compound	symmetry	functional	remark	result
Eu3O4Cl	I-4m2	r2SCAN meta-GGA	-	volume of the conventional unit cell 297.6 Å³; number of atoms in the cell 16; volume per atom 18.60 Å³
ordered BaS0.5Te0.5	P4/mmm	DFT-LDA	-	volume of the conventional unit cell (4 atoms) 145.0 Å³
Ag4TeSe	P4mm	DFT-LDA	-	volume of the conventional unit cell 137.7 Å³; number of formula units Z 1; volume per atom 22.96 Å³
Y2Co2Se5	P-4m2	r2SCAN+rVV10	-	volume of the conventional unit cell 419.6 Å³; number of atoms in the cell 18
GeN	Pnnm	DFT (PBEsol)	-	volume of the conventional unit cell 117.4 Å³; number of formula units Z 4; volume per atom 14.68 Å³
Hg2CdZnS3Se	Pmm2	PET-MAD-S 1.6 (machine-learned potential)	-	volume of the conventional unit cell 199.2 Å³; number of formula units Z 1; volume per atom 24.90 Å³
FeTe2	P-3m1	DFT-LDA	not the ground state	volume of the conventional unit cell (Z = 1) 67.10 Å³; volume per atom 22.37 Å³
GaAlAs2	P3m1	PBE+D3(BJ)	-	volume of the conventional unit cell 183.9 Å³; number of formula units Z 2; volume per atom 22.99 Å³
BaTeO3	R3m	r2SCAN meta-GGA	-	volume of the conventional unit cell (hexagonal axes, Z = 3) 264.0 Å³
Pd15VB8	Cm	DFT-LDA	-	volume of the conventional unit cell (Z = 2) 579.4 Å³
MoHf2Zr	P4/mmm	DFT-LDA	-	volume of the conventional unit cell (Z = 1) 76.80 Å³; volume per atom 19.20 Å³
SnNa4O3	Cc	HSEsol	-	volume of the conventional unit cell 520.0 Å³; number of formula units Z 4; volume per atom 16.25 Å³
Al2CaSi2	P-3m1	optB88-vdW	-	volume of the conventional unit cell (5 atoms) 105.6 Å³
Ca3AgAu2PSb2	Amm2	r2SCAN meta-GGA	-	volume of the conventional unit cell 415.3 Å³; number of formula units Z 2; volume per atom 23.07 Å³
Y5Ge2Bi2	Cmce	r2SCAN+rVV10	-	volume of the conventional unit cell 973.4 Å³; number of formula units Z 4
SiO2	I41/amd	SCAN	-	volume of the conventional unit cell 102.1 Å³; number of atoms in the cell 12
Al4AuPd	R-3m	PET-OMAD-S (machine-learned potential)	-	volume of the conventional unit cell (hexagonal axes, 18 atoms) 315.3 Å³
CuSbPCl	P3m1	SevenNet-0+D3(BJ) (machine-learned potential)	doubtful: it relaxed to a cell whose proportions differ from the given one's by over 8%	volume of the conventional unit cell (Z = 1) 78.16 Å³
CdHg5S3Se3	Cm	r2SCAN meta-GGA	-	volume of the conventional unit cell 666.5 Å³; number of atoms in the cell 24
CrCeBa3S6	R-3c	r2SCAN+rVV10	-	volume of the conventional unit cell (hexagonal axes) 1715 Å³; number of formula units Z 6
RhNiLiO4	Imma	PBE+U	-	volume of the conventional unit cell 302.1 Å³; number of atoms in the cell 28
NpSn3	Pm-3m	DFT (PBEsol)	-	volume of the conventional unit cell (Z = 1) 95.22 Å³; volume per atom 23.80 Å³
Cu2MgGeSe4	I-42m	PET-OMAD-S (machine-learned potential)	-	volume of the conventional unit cell (Z = 2) 355.7 Å³; volume per atom 22.23 Å³
matlockite-type BaFBr	P4/nmm	PET-MAD-S 1.6 (machine-learned potential)	-	volume of the conventional unit cell (Z = 2) 153.0 Å³; volume per atom 25.50 Å³
W7Mo	P-4m2	EAM (force field)	-	volume of the conventional unit cell 132.9 Å³; number of formula units Z 1; volume per atom 16.61 Å³
Sn3NiCu2	Cmmm	PET-OMat-S (machine-learned potential)	-	volume of the conventional unit cell 225.6 Å³; number of atoms in the cell 12
AlWMo3Nb	Cm	HSE12s	-	volume of the conventional unit cell (12 atoms) 189.0 Å³
Ti3HfH8	I4/mmm	DFT-LDA	-	volume of the conventional unit cell 173.9 Å³; number of formula units Z 2
PbSnScLiO6	R3	r2SCAN+rVV10	-	volume of the conventional unit cell (hexagonal axes) 358.2 Å³; number of atoms in the cell 30
WTiK2O6	P4/mmm	r2SCAN meta-GGA	-	volume of the conventional unit cell 121.4 Å³; number of formula units Z 1
NaGeN	P63mc	r2SCAN+rVV10	-	volume of the conventional unit cell 83.76 Å³; number of formula units Z 2; volume per atom 13.96 Å³
WGeSi	I4mm	r2SCAN meta-GGA	-	volume of the conventional unit cell 85.35 Å³; number of formula units Z 2